Calculated properties

[HSE06 with spin-orbit coupling, on the junction's k-mesh] In3AlGeSiAs4 (No. 8), donors: 10, acceptors: 10, bias: 0.3: calculated SOC-included band gap of the junction's host crystal = 1.01 eV